Computed values

r²SCAN+rVV10 run on SnNb7S16 (#51) finished: rigidity modulus = 29 GPa, Young's modulus = 71 GPa
r2SCAN run on Y2GaAl3 (#25) finished: rigidity modulus = 60.3 GPa, Young's modulus = 144 GPa, Poisson's ratio (μ) = 0.19, ρ = 4.37 g/cc, bulk modulus (K) = 72.9 GPa, universal elastic anisotropy index = 1.3
r2SCAN run on Ca4N2Se (#63) finished: rigidity modulus = 39.4 GPa, Young's modulus = 99.1 GPa, Poisson's ratio (μ) = 0.26, ρ = 3.22 g/cc, bulk modulus (K) = 67.7 GPa, universal elastic anisotropy index = 0.21
r2SCAN run on Mg6MnSe8 (#225) finished: rigidity modulus = 38.5 GPa, Young's modulus = 94.7 GPa, Poisson's ratio (μ) = 0.23, ρ = 4.32 g/cc, bulk modulus (K) = 58.2 GPa, universal elastic anisotropy index = 0.01
r2SCAN run on MgHfTiZnAl4 (#25) finished: rigidity modulus = 78.6 GPa, Young's modulus = 188 GPa
r²SCAN+U run on NiTaO4 (#13) finished: rigidity modulus = 81.5 GPa, Young's modulus = 214 GPa, Poisson's ratio (μ) = 0.31, ρ = 8.10 g/cc, bulk modulus (K) = 187 GPa, universal elastic anisotropy index = 0.37
r2SCAN run on Zr3RuZn2 (#123) finished: rigidity modulus = 58.0 GPa, Young's modulus = 152 GPa, Poisson's ratio (μ) = 0.31, ρ = 7.78 g/cc, bulk modulus (K) = 134 GPa, universal elastic anisotropy index = 0.33
r2SCAN run on Y2O2Te (Fddd) finished: rigidity modulus = 44.1 GPa, Young's modulus = 117 GPa, Poisson's ratio (μ) = 0.32, ρ = 5.93 g/cc, bulk modulus (K) = 109 GPa, universal elastic anisotropy index = 0.60
r2SCAN run on Al2GeO4(OH)2 (#15) finished: rigidity modulus = 79.7 GPa, Young's modulus = 198 GPa, Poisson's ratio (μ) = 0.24, ρ = 3.81 g/cc, bulk modulus (K) = 125 GPa, universal elastic anisotropy index = 0.64
r2SCAN run on Zr3TiBi2 (Immm) finished: rigidity modulus = 27.8 GPa, Young's modulus = 76.4 GPa, Poisson's ratio (μ) = 0.38, ρ = 8.92 g/cc, bulk modulus (K) = 101 GPa, universal elastic anisotropy index = 4.4
r2SCAN run on HfTiSi (P4/nmm) finished: rigidity modulus = 80.3 GPa, Young's modulus = 203 GPa, Poisson's ratio (μ) = 0.26, ρ = 8.19 g/cc, bulk modulus (K) = 143 GPa, universal elastic anisotropy index = 2.0
r2SCAN run on SrO3 (#41) finished: rigidity modulus = 20 GPa, Young's modulus = 54 GPa